## DyPtSb (space group F-43m), (311) surface, ending in Dy over Sb, from the bulk band edges
DFT-HSE06 results
remark: 4f levels left out
surface electron affinity (EA): 2.13 eV

## (10-1) CuPt$_2$S$_4$ surface (space group P2/m), terminated by S over Pt$_2$S$_2$, from the bulk band edges
DFT-r2SCAN results
surface electron affinity (EA): 5.71 eV

## (110) CrP$_4$ surface (space group C2/c), terminated by half a plane of P over P, from the bulk band edges
DFT-r2SCAN results
surface electron affinity (EA): 5.08 eV

## (110) elpasolite Rb$_2$NaCrF$_6$ surface, 11.9 Å film
r2SCAN+rVV10 results
surface electron affinity (EA): 2.38 eV

## HfTi2Ni4Sb4 (space group I-42m), (101) surface, ending in half a plane of Sb over Ni, from the bulk band edges
DFT-HSE06 results
surface electron affinity (EA): 3.93 eV

## K2SnBr4 (space group C2/m), (100) surface, 18.6 Å film
DFT-PBEsol results
surface electron affinity (EA): 2.62 eV

## (100) AcZnAsO surface (space group P4/nmm), 6.2 Å film
DFT-r2SCAN results
surface electron affinity (EA): 2.72 eV

## (010) Sb$_2$Se$_3$ surface (space group P2$_1$/m), 8.0 Å film
optB88-vdW results
surface electron affinity (EA): 4.01 eV
observed: Sb2Se3 (Pnma): surface electron affinity = 4.15 eV

## (001) LiSr$_2$Al(CN$_2$)$_4$ surface (space group C2/c), terminated by half a plane of N over C, from the bulk band edges
DFT-r2SCAN results
surface electron affinity (EA): 1.68 eV

## (101) Zn$_2$GeSiP$_4$ surface (space group I-4), terminated by P over Zn, from the bulk band edges
DFT-r2SCAN results
surface electron affinity (EA): 4.36 eV

## Ni2GaSbO6 (space group R3), (11-20) surface, ending in O over O, O and Ni2GaSb, from the bulk band edges
DFT-HSE06 results
surface electron affinity (EA): 5.26 eV

## (311) NaCl-type NdN surface, terminated by half a plane of Nd over N, from the bulk band edges
DFT-HSE06 results
remark: 4f levels left out
surface electron affinity (EA): 2.08 eV